Calculated properties

According to DFT (r2SCAN), Tm6UO12 (R-3, rhombohedral) has an electron density of states mass of 20 m_e, an effective density of conduction states at 300 K of 2.3e+21 per cm³, a distance to the next conduction band of 0.73 eV, a hole mass of 3.7 m_e, a hole density of states mass of 11 m_e and an effective density of valence states at 300 K of 9.1e+20 per cm³.
At the r²SCAN+rVV10 level, K3Ho2ErSe6 (C2/m, monoclinic) shows an electron density of states mass of 1.3 m_e, an effective density of conduction states at 300 K of 3.9e+19 per cm³, a distance to the next conduction band of 0.39 eV, a hole mass of 0.68 m_e, a hole density of states mass of 1.3 m_e and an effective density of valence states at 300 K of 3.9e+19 per cm³.
According to r²SCAN+rVV10, Rb3InOS2 (C2/m) has an electron density of states mass of 0.37 m_e, an effective density of conduction states at 300 K of 5.6e+18 per cm³, a distance to the next conduction band of 1.86 eV, a hole mass of 5.3 m_e, a hole density of states mass of 5.3 m_e and an effective density of valence states at 300 K of 3.1e+20 per cm³.
At the DFT (r2SCAN) level, Rb5TlF6 (C2/m) shows an electron density of states mass of 1.5 m_e, an effective density of conduction states at 300 K of 4.6e+19 per cm³, a distance to the next conduction band of 0.39 eV, a hole mass of 8.7 m_e, a hole density of states mass of 12 m_e and an effective density of valence states at 300 K of 1.1e+21 per cm³.